Computed values

Compound, Space group, Method, Remark, Result
hexagonal MgBaPH, P6₃mc, DFT-HSE06, -, cell volume (Z = 2) 183.8 Å³
CdI2-type rhodium ditelluride, -, rev-vdW-DF2, -, conventional cell volume (Z = 1) 72.51 Å³
CaRe2O8, P-3, r2SCAN0, -, unit cell volume (Z = 3) 541.2 Å³
Au, Fm-3m, MS2, -, conventional cell volume (4 atoms) 67.51 Å³
cubic InFe₂Ti, Fm-3m, DFT-r2SCAN, doubtful, unit cell volume 242.7 Å³; number of formula units Z 4
rhombohedral SnCu₂GeO₆, R3, DFT (LDA), -, cell volume (hexagonal axes) 304.9 Å³; number of formula units Z 3
orthorhombic Hg₃Cs₂Se₄, Ibam, DFT-PBE, -, cell volume V (36 atoms) 1252 Å³
triclinic AlGa₃In₂As₃P₃, P1, DFT-PBE, -, unit-cell volume (Z = 1) 287.6 Å³
LiYPtPb, F-43m, DFT-r2SCAN, -, unit cell volume 313.8 Å³; number of formula units Z 4
orthorhombic Co₂Cs₂O₅, Cmcm, r2SCAN+U, -, volume of the unit cell (Z = 4) 797.0 Å³; volume per atom 22.14 Å³
LiTlTiF6, P312, DFT-HSE06, -, conventional cell volume (Z = 1) 147.7 Å³
orthorhombic In₂CuAg, Pmm2, DFT-PBEsol, -, cell volume 74.55 Å³; number of atoms in the cell 4; volume per atom 18.64 Å³
α-sodium hexafluoroarsenate, -, DFT-r2SCAN, -, conventional cell volume (hexagonal axes) 330.0 Å³; number of formula units Z 3
Pd5TlGe, P4/mmm, DFT-r2SCAN, -, unit-cell volume 115.1 Å³; number of atoms in the cell 7
tetragonal InAg₂BS₄, I-4, DFT-HSE06, -, cell volume V 324.6 Å³; number of formula units Z 2
monoclinic AlZnMg₆SbTe₇, Pm, r2SCAN+rVV10, -, unit cell volume 514.2 Å³; number of formula units Z 1
cubic zinc sulphide, -, SevenNet-l3i5+D3(BJ) (machine-learned potential), -, unit cell volume 156.0 Å³; number of formula units Z 4
hexagonal chromium phosphide (CrP), P6₃/mmc, DFT-PBEsol, -, unit cell volume (Z = 2) 47.51 Å³
orthorhombic ZnAg₂CdBa, F222, HISS, -, volume of the conventional unit cell 519.9 Å³; number of formula units Z 4
natroxalate (sodium oxalate), -, DFT-r2SCAN, -, unit-cell volume (Z = 2) 186.2 Å³; volume per atom 11.64 Å³
monoclinic Al₄Sc₂As₅Se, C2, HISS, -, unit-cell volume (24 atoms) 458.7 Å³
Fe2PtCo, Cmmm, EAM (force field), -, conventional cell volume (8 atoms) 95.36 Å³
monoclinic SnZrHf₂Se₈, C2/m, r2SCAN+rVV10, -, conventional cell volume (24 atoms) 630.7 Å³
orthorhombic SnCu₆Ge, Pmm2, DFT-r2SCAN, -, volume of the conventional unit cell 105.8 Å³; number of formula units Z 1
zircon-type ZrSiO₄, -, HSE06+D3, -, volume of the conventional unit cell 256.8 Å³; number of formula units Z 4
orthorhombic RuNiLa, Imma, DFT-r2SCAN, -, unit cell volume 210.6 Å³; number of formula units Z 4
rhombohedral NiSrF₆, R-3, DFT-r2SCAN, -, "volume of the conventional unit cell (hexagonal axes, Z = 3) 319.0 Å³; volume per atom 13.29 Å³"
tetragonal Ti₂WTa₂, I4mm, r2SCAN+SOC, -, cell volume V 170.6 Å³; number of atoms in the cell 10
ZnInAlTe4, I-4, DFT-PBEsol, -, unit cell volume 439.1 Å³; number of formula units Z 2
monoclinic Bi₃Al₃Cd₂ZnSe₃, Cm, DFT-r2SCAN, -, cell volume V 705.3 Å³; number of formula units Z 2
hexagonal germania, -, DFT-r2SCAN, -, unit cell volume (9 atoms) 122.3 Å³
rhombohedral LiBa₂O₂Br, R-3m, SevenNet-0 (machine-learned potential), -, cell volume V (hexagonal axes) 482.6 Å³; number of atoms in the cell 18